Q: What does r2SCAN+rVV10 give for P-31m CaSb2O6(10-12) with a Fd-3m YIr2(100) overlayer?
A: The shortest nearest-neighbor distance across the interface is 2.21 angstrom and the interface dipole Δ is -1.07 eV.

Task: estimate the r2SCAN+rVV10 result for R-3m Bi2Te3(0001) with a Pm-3m PdCu3(111) overlayer.
Answer: shortest nearest-neighbor distance across the interface 2.70 angstrom and interface dipole Δ 0.589 eV

Task: estimate the r2SCAN+rVV10 result for P2_12_12_1 BaGeO3(001) with a Fddd TiSi2(001) overlayer, lattice match 2.
Answer: shortest nearest-neighbor distance across the interface 1.87 angstrom and interface dipole Δ 2.42 eV

Q: What does r2SCAN+rVV10 give for P-6m2 WC(10-10) on Pnma Mg2SiO4(100)?
A: The shortest nearest-neighbor distance across the interface is 2.16 angstrom and the interface dipole Δ is 0.759 eV.

Task: estimate the r2SCAN+rVV10 result for P2_1/c SrBiO3(10-1) with a P6_3/mmc Hf(0001) overlayer.
Answer: shortest nearest-neighbor distance across the interface 2.06 angstrom and interface dipole Δ 1.13 eV

Q: What does r2SCAN+rVV10 give for I-42d SiO2(100) with a R-3c GaF3(10-14) overlayer?
A: The shortest nearest-neighbor distance across the interface is 1.62 angstrom.

Q: What does r2SCAN+rVV10 give for F-43m GaN(100) with an I4/mmm Mn2Au(001) overlayer?
A: The shortest nearest-neighbor distance across the interface is 1.94 angstrom and the interface dipole Δ is -2.99 eV.

Task: estimate the r2SCAN+rVV10 result for R-3m LiRhO2(10-14) with a Fd-3m ZnGa2O4(100) overlayer.
Answer: shortest nearest-neighbor distance across the interface 1.92 angstrom and interface dipole Δ 1.10 eV

Task: estimate the r2SCAN+rVV10 result for F-43m SiC(100) with a Pm-3m SrTiO3(100) overlayer, lattice match 2.
Answer: shortest nearest-neighbor distance across the interface 1.66 angstrom

Q: What does r2SCAN+rVV10 give for Pm-3m BaSnO3(100) with a Pm-3m Ti3AlN(100) overlayer, lattice match 3?
A: The shortest nearest-neighbor distance across the interface is 1.80 angstrom and the interface dipole Δ is 0.326 eV.

Task: estimate the r2SCAN+rVV10 result for I4/mcm TlSe(110) with an I4_1md NbP(101) overlayer.
Answer: shortest nearest-neighbor distance across the interface 2.23 angstrom and interface dipole Δ 0.21 eV

Q: What does r2SCAN+rVV10 give for P63/mmc AuSn(0001) on I-42d CuAlS2(110)?
A: The shortest nearest-neighbor distance across the interface is 2.44 angstrom and the interface dipole Δ is -0.814 eV.